| Crystal | Space group | Functional | Remark | Result |
|---|---|---|---|---|
| ordered LiTa0.5Nb0.5S3 | Pmc2_1, no. 26 | rev-vdW-DF2 | - | cell volume 396.0 Å³; number of atoms in the cell 20 |
| RhNiCd2 | P4/mmm, no. 123 | DFT-PBEsol | - | cell volume 60.93 Å³; number of formula units Z 1 |
| Sc15Zr21B4C36 | P4mm | DFT-r2SCAN | - | cell volume (Z = 1) 971.3 Å³ |
| HHgCl3 | P-1, no. 2 | r²SCAN+D3(BJ) | - | cell volume 248.4 Å³; number of formula units Z 2; volume per atom 24.84 Å³ |
| ordered SrAgSi0.5Ge0.5 | P4mm, no. 99 | DFT-r2SCAN | - | cell volume (6 atoms) 148.5 Å³ |
| AgBiTi2O6 | Pmc2_1, no. 26 | optB86b-vdW | - | cell volume (Z = 2) 234.6 Å³ |
| IrNi3Si2 | P-3m1, no. 164 | PET-OMat-S (machine-learned potential) | - | cell volume 69.76 Å³; number of atoms in the cell 6 |
| Sr2Pd2Au2Si3Ge | C2, no. 5 | PET-OMat-S (machine-learned potential) | - | cell volume 397.5 Å³; number of formula units Z 2 |
| AgH3F4 | R-3, no. 148 | r²SCAN+D4 | - | cell volume (hexagonal axes) 466.1 Å³; number of atoms in the cell 48; volume per atom 9.710 Å³ |
| SrTaNO2 | Ima2 | DFT-r2SCAN | - | cell volume 261.8 Å³; number of formula units Z 4; volume per atom 13.09 Å³ |
| Co2HfSi2 | Fmmm | DFT-PBEsol | doubtful: it relaxed to a cell whose proportions differ from the given one's by over 8% | cell volume (20 atoms) 259.5 Å³ |
| NaMgAsO4 | I-4, no. 82 | r²SCAN-L | - | cell volume (14 atoms) 210.7 Å³; volume per atom 15.05 Å³ |
| GdFe2B2 | I4/mmm, no. 139 | DFT-PBEsol | - | cell volume 120.6 Å³; number of atoms in the cell 10 |
| Y5Pt2In4 | Pbam | DFT-r2SCAN | - | cell volume 536.8 Å³; number of formula units Z 2; volume per atom 24.40 Å³ |
| tetragonal barium titanate | - | r²SCAN+rVV10 | - | cell volume (Z = 1) 63.97 Å³ |
| K2TlGaSe6 | Cm, no. 8 | DFT-r2SCAN | - | cell volume 591.8 Å³; number of formula units Z 2; volume per atom 29.59 Å³ |
| CuCdS2 | P-4m2 | DFT (LDA) | - | cell volume 79.34 Å³; number of formula units Z 1 |
| ZrSi2C3 | Cm | DFT-PBEsol | - | cell volume (12 atoms) 144.8 Å³ |
| In2AlGaSe4 | Cm | DFT (LDA) | - | cell volume 398.6 Å³; number of atoms in the cell 16 |
| In3AlAs2Sb2 | P3m1, no. 156 | DFT-PBEsol | - | cell volume 239.1 Å³; number of formula units Z 1 |
| Ca3CdN | Pm-3m, no. 221 | DFT-r2SCAN | - | cell volume (Z = 1) 119.3 Å³ |
| SbAsTe3 | P3_1, no. 144 | r²SCAN+rVV10 | - | cell volume 486.6 Å³; number of atoms in the cell 15; volume per atom 32.44 Å³ |
| Ag2InSb | P4/mmm, no. 123 | DFT-PBEsol | - | cell volume 82.94 Å³; number of atoms in the cell 4; volume per atom 20.73 Å³ |
| NaBeP | Pnma, no. 62 | LAK | - | cell volume (12 atoms) 175.3 Å³ |
| Pt10SnGe | P-1, no. 2 | PET-OMAD-S (machine-learned potential) | - | cell volume 184.6 Å³; number of formula units Z 1 |
| Ba35BeO36 | P3m1, no. 156 | r²SCAN0 | - | cell volume 1453 Å³; number of formula units Z 1 |
| TiPoO4 | Pc, no. 7 | r²SCANh | - | cell volume (12 atoms) 149.0 Å³ |
| cadmium metaarsenate | P-31m, no. 162 | PET-OMat-S (machine-learned potential) | - | cell volume 104.7 Å³; number of atoms in the cell 9; volume per atom 11.64 Å³ |
| B2 NbRu | Pm-3m, no. 221 | SCAN | - | cell volume 31.43 Å³; number of atoms in the cell 2; volume per atom 15.71 Å³ |
| Li7Sn2 | Cmmm, no. 65 | PET-OMAD-S (machine-learned potential) | - | cell volume 619.4 Å³; number of atoms in the cell 36; volume per atom 17.21 Å³ |
| SrAg2Te2 | P-3m1, no. 164 | DFT-r2SCAN | - | cell volume 147.4 Å³; number of formula units Z 1 |
| La8Ag2Sn | C2/m, no. 12 | DFT-r2SCAN | - | cell volume 707.5 Å³; number of formula units Z 2 |